According to r2SCAN+rVV10, HgIn₂Se₃ (R3m) has a bulk modulus K of 31 GPa.

According to DFT-r2SCAN, BiMnS₂Cl (Pnma) has a bulk modulus K of 41 GPa.

According to DFT-r2SCAN, CoNiGa₂ (P4/mmm) has a bulk modulus K of 175 GPa.

According to DFT-r2SCAN, Ba₂Sc₈Mg₃Ir₅ (I4/mmm) has a bulk modulus K of 26 GPa.